{"formula": "RbCaCrO4", "sg": "P2_1/m", "xc": "r²SCAN+U", "magnetization M [Bohr magnetons per atom]": 0.14}
{"formula": "plutonium trichloride", "sg": "P6_3/m", "case": "+4.5% biaxial strain in the (0001) plane, other dimensions held", "xc": "GGA-PBEsol", "remark": "doubtful", "N(E) within ~0.2 eV of E_F [states/eV per atom]": 2.306, "DOS spin polarization near E_F [%]": 100}
{"formula": "La10MgCd", "sg": "I4/mmm", "xc": "GGA-PBEsol", "remark": "without LO-TO splitting", "highest Γ-point phonon frequency [cm-1]": 204}
{"formula": "HfPd2Sn", "sg": "Fm-3m", "case": "on the lattice of LiPd2Sn", "xc": "PET-OMat-S (machine-learned potential)", "lowest optical phonon frequency at Γ (imaginary shown as negative) [cm-1]": 124.4}
{"formula": "MoPt7", "sg": "I4/mmm", "case": "neutral Mo vacancy, 40-atom cell", "xc": "GGA-PBEsol", "N(E) within ~0.4 eV of E_F [states/eV per atom]": 1.095}
{"formula": "Li2TiF6", "sg": "P42/mnm", "case": "holes", "xc": "r²SCAN + SOC", "maximum power factor per unit relaxation time (PF/τ) at 300 K [×10¹⁰ W/(m K² s)]": 6.4, "maximum power factor per unit relaxation time (PF/τ) at 600 K [×10¹⁰ W/(m K² s)]": 15, "maximum power factor per unit relaxation time (PF/τ) at 900 K [×10¹⁰ W/(m K² s)]": 18}
{"formula": "Ag2CdZn3Ga2S8", "sg": "P1", "case": "Si dopant on a Ga site, site 1a at 0.98 0.99 0.51, in the growth that favours it most", "xc": "r²SCAN with HSE06 band edges", "defect formation energy at the valence band maximum (q = +1) [eV]": -0.89, "defect formation energy at the valence band maximum (q = 0) [eV]": 1.74, "defect formation energy at the valence band maximum (q = -1) [eV]": 4.66}
{"formula": "CdIn4P4S", "sg": "R3m", "case": "negative charge carriers (e⁻)", "xc": "HSE06 + SOC", "thermopower at 300 K for a doping level of 1e+18 cm⁻³ [uV/K]": -208, "thermopower at 300 K for a doping level of 1e+19 cm⁻³ [uV/K]": -69}
{"formula": "2H-tungsten diselenide", "case": "P at an interstitial site", "xc": "HSE", "ZPL energy for electron capture by the 0 charge state [eV]": 1.10, "relaxation energy for electron capture in charge state 0 [eV]": 0.07, "emission maximum assuming radiative electron capture by a center of charge 0 [eV]": 1.03, "emission FWHM at 300 K for electron capture in charge state 0 [eV]": 0.15}
{"formula": "BaCa2Si6", "sg": "Immm", "xc": "r²SCAN", "CIELAB lightness L*": 70, "a* value": -1, "b*": 2, "C* value in CIELAB color space": 2}
{"formula": "CoPd5", "sg": "P-62m", "xc": "HSE", "remark": "doubtful: the run may have ended in a false, metastable or unconverged electronic or spin state", "formation energy from the elements [eV per atom]": -0.14}
{"formula": "Zr2Ti3Ni2", "sg": "C2/m", "xc": "r²SCAN", "imaginary dielectric function ε_2 (interband only) at 3 eV": 19, "imaginary dielectric function ε_2 (interband only) at 5 eV": 8.0}
{"formula": "Li6MnBr8", "sg": "Fm-3m", "xc": "r²SCAN+U", "nearest-neighbour Mn–Br distance [Å]": 2.69, "nearest-neighbour Li–Br distance [Å]": 2.75}
{"formula": "Heusler ScCu2In", "sg": "Fm-3m", "xc": "r²SCAN+rVV10", "compression modulus [GPa]": 113}
{"formula": "Ag5AuTe4", "sg": "C2/m", "xc": "r²SCAN+rVV10", "(ρλ)_max (worst transport axis) [×10⁻¹⁶ Ω m²]": 269}
{"formula": "Mg2ZnCdIn2", "sg": "P-4m2", "xc": "DFT-LDA", "N(E) within ~0.4 eV of E_F [states/eV per atom]": 0.352}
{"formula": "AlB4P4Sb", "sg": "I-4", "xc": "GGA-PBEsol", "total (electronic + ionic) dielectric constant": 11.5}
{"formula": "Ti6Co5Zn", "sg": "Immm", "xc": "r²SCAN + SOC", "magnetic hardness parameter √(K/(μ₀M_s²))": 0.27, "spin-only saturation magnetization μ₀M_s [T]": 0.30}
{"formula": "Tl2MnCl4", "sg": "P2_1/m", "xc": "r²SCAN+rVV10", "magnetization M [Bohr magnetons per atom]": 0.00}
{"formula": "CoPd", "sg": "Cmcm", "case": "(010) surface, ending in Pd over Co", "xc": "r²SCAN", "mean in-plane tensile surface stress [N/m]": 0.4}
{"formula": "Na3Fe2Se4", "sg": "Pnma", "xc": "r²SCAN", "m_h* along b [mₑ]": 2.4, "hole effective mass along a [mₑ]": 10, "hole effective mass along the c axis [mₑ]": 22}
{"formula": "MgSn6Ge7Te14", "sg": "R3", "xc": "r²SCAN+rVV10", "formation energy from the elements [eV per atom]": -0.19}
{"formula": "RbKF2", "sg": "R-3m", "xc": "r²SCAN", "magnitude of C_Q(K) [MHz]": 1.20, "highest pure quadrupole resonance frequency of potassium [MHz]": 0.601, "F-site V_zz [×10²¹ V/m²]": -0.026, "F quadrupolar asymmetry parameter η_Q": 0.00}
{"formula": "Ti3Nb3Au2", "sg": "R32", "xc": "r²SCAN", "compression modulus [GPa]": 175}